rhombohedral ordered ZnS$_{0.5}$Se$_{0.5}$ [R3m, No. 160] was studied in MACE-MPA-0+D3(BJ) (machine-learned potential), where its conventional cell volume (hexagonal axes, 12 atoms) equals 253.5 Å³.
Within PET-OMat-S (machine-learned potential), monoclinic Ba$_{3}$Al$_{2}$GeSi [C2/m, No. 12] is found to have a cell volume (28 atoms) of 899.1 Å³.
tetragonal Sc$_{3}$Si$_{6}$N$_{11}$ [P4bm, No. 100] was studied in GFN1-xTB (tight binding), where its unit cell volume equals 485.8 Å³ and its number of formula units Z equals 2.
tetragonal Sr$_{2}$GaSbO$_{6}$ [P4/mmm, No. 123] was studied in optB88-vdW, where its cell volume V equals 127.0 Å³, its number of formula units Z equals 1 and its volume per atom equals 12.70 Å³.
CdZnPb2Sb4 [I-4] was studied in r2SCAN+rVV10, where its unit cell volume (16 atoms) equals 546.7 Å³.
Within LAK, tetragonal TiHfCN [P4/mmm, No. 123] is found to have a unit cell volume (Z = 1) of 44.72 Å³.
Within r2SCAN, hexagonal ZnSiN$_{2}$ [P$\bar{6}$m2, No. 187] is found to have a volume of the unit cell of 39.95 Å³ and a number of formula units Z of 1.
Within r2SCAN, scheelite-type RbIO$_{4}$ is found to have a unit cell volume of 457.7 Å³ and a number of atoms in the cell of 24.
Sc2TiO5 [Cmcm] was studied in r2SCAN+U+rVV10, where its cell volume equals 397.8 Å³ and its number of formula units Z equals 4.
Within r2SCAN, Y6NbS12 [R-3] is found to have a unit cell volume (hexagonal axes, 57 atoms) of 1338 Å³ and a volume per atom of 23.48 Å³.
Within PBE, trigonal Al$_{3}$PAsSb [P3m1, No. 156] is found to have a unit-cell volume (6 atoms) of 148.0 Å³ and a volume per atom of 24.67 Å³.
Within r2SCAN, In4NSb2As [Pmm2] is found to have a unit cell volume (Z = 1) of 221.2 Å³ and a volume per atom of 27.65 Å³.
cubic Ba$_{4}$ScNb$_{3}$O$_{12}$ [Im$\bar{3}$m, No. 229] was studied in r2SCAN, where its cell volume equals 555.6 Å³ and its number of formula units Z equals 2.
Within r2SCAN, monoclinic BaHfSb$_{2}$O$_{8}$ [C2/m, No. 12] is found to have a unit cell volume of 407.4 Å³, a number of formula units Z of 2 and a volume per atom of 16.97 Å³.
tetragonal Hf$_{2}$Pb [I4/mmm, No. 139] was studied in LDA, where its unit-cell volume (6 atoms) equals 127.5 Å³ and its volume per atom equals 21.25 Å³.
orthorhombic Ca$_{6}$Cu$_{2}$Ga [Immm, No. 71] was studied in r2SCAN, where its unit cell volume equals 1037 Å³, its number of formula units Z equals 4 and its volume per atom equals 28.81 Å³.
triclinic Cu$_{2}$ZnBr$_{2}$I$_{2}$ [P1, No. 1] was studied in PBEsol, where its cell volume equals 190.0 Å³ and its number of atoms in the cell equals 7.
Within PBEsol, rhombohedral PbSnTe$_{2}$ [R3m, No. 160] is found to have a cell volume (hexagonal axes, 12 atoms) of 395.4 Å³ and a volume per atom of 32.95 Å³.
Within r2SCAN, orthorhombic USeTe [Pnma, No. 62] is found to have a cell volume V (Z = 4) of 320.7 Å³.
Within r2SCAN+rVV10, K2ReBr6 [C2/m] is found to have a unit cell volume of 546.3 Å³ and a number of atoms in the cell of 18.
cubic Sr$_{4}$TiV$_{3}$O$_{12}$ [Im$\bar{3}$m, No. 229] was studied in r2SCAN, where its cell volume (Z = 2) equals 459.2 Å³.
Within PBEsol, rhombohedral ScGaO$_{3}$ [R3c, No. 161] is found to have a cell volume (hexagonal axes) of 318.6 Å³ and a number of formula units Z of 6.
Within r2SCAN+rVV10, orthorhombic Tl$_{2}$InI$_{3}$ [Immm, No. 71] is found to have a conventional cell volume (12 atoms) of 499.4 Å³.
Within PBEsol, orthorhombic SnGeSiN$_{4}$ [I2$_{1}$2$_{1}$2$_{1}$, No. 24] is found to have a unit cell volume of 329.8 Å³ and a number of atoms in the cell of 28.